## Ta3SnC4 in Pm, monoclinic
DFT-PBEsol results
D(E) averaged from about 0.2 eV below to about 0.2 eV above E_F: 0.463 states/eV per atom

## Nb2Mo2AlC3 in P63mc
DFT-r2SCAN results
magnetization M: 0.00 μ_B/atom

## MgZr2As2 in P4/mbm, tetragonal
DFT-r2SCAN results
average volume per atom: 19.4 A^3/atom

## ZrCoRuAl in F-43m, cubic
DFT-r2SCAN results
bulk/shear modulus ratio: 1.53
v_l: 6.25 km/s
transverse elastic wave velocity v_t: 3.69 km/s
mean sound velocity v_m: 4.09 km/s
T_Debye: 499 K
minimum lattice thermal conductivity: 1.3 W/(m K)

## La2Zn2O2Te2Se in I-4m2, tetragonal
DFT-r2SCAN results
energy relative to competing phases: 27 meV per atom

## Ba2CrO3F in P4/nmm, tetragonal, (100) surface plane, 3.9 Å film
r2SCAN+rVV10 results
remark: doubtful: it includes the strain energy of another functional's geometry
surface energy: 0.98 J/m2

## Cs3Ca2PaS6 in C2/m
DFT-HSE06 results
computed minimum direct band gap: 3.48 eV
computed E_gap with SO coupling: 3.38 eV
computed E_g^dir (with SOC): 3.38 eV

## NiIr5S8 in F-43m, cubic
DFT-r2SCAN results
mean Ni Bader volume: 13.4 Å³
mean Ir Bader volume: 16.3 Å³
mean S Bader volume: 17.3 Å³

## C7H15BF3N3O3S in P-1, triclinic
r2SCAN+rVV10 results
mean F Bader volume: 14.7 Å³

## Lu2S3 in R-3c
DFT-r2SCAN results
computed minimum direct band gap: 3.17 eV

## Ti8FeNi3 in P4/mmm, tetragonal
DFT-r2SCAN results
resistivity–mean free path product along the worst axis: 26.2 ×10⁻¹⁶ Ω m²

## BaLaS2F in P4/nmm, (100) surface, 8.3 Å film
DFT-r2SCAN results
surface energy: 0.71 J/m2

## ordered Au2Te0.5Se2.5 in I4/m, tetragonal, on the lattice of Ag4TeSe5
DFT-r2SCAN results
average nearest-neighbor distance ⟨d_NN⟩: 2.717 Å
⟨d⟩ from the Au site to its 6 NNs: 2.776 Å

## K/diamond(110) stack
DFT-r2SCAN results
interface energy: 4.52 J/m2

## PtGeSe in Pca21, orthorhombic, valence-band holes
HSE06 + spin-orbit coupling results
S at carrier concentration 1e+18 cm⁻³ and T = 900 K: 492 μV K⁻¹
S at carrier concentration 1e+19 cm⁻³ and T = 900 K: 499 μV K⁻¹
S at carrier concentration 1e+20 cm⁻³ and T = 900 K: 309 μV K⁻¹
S at carrier concentration 1e+21 cm⁻³ and T = 900 K: 135 μV K⁻¹

## Na2Cd3(P2O7)2 in P-1, triclinic
DFT-r2SCAN results
formation energy relative to the convex hull: 0.0 meV per atom
cohesive energy: 4.77 eV atom⁻¹
theoretical density: 4.30 g/cm3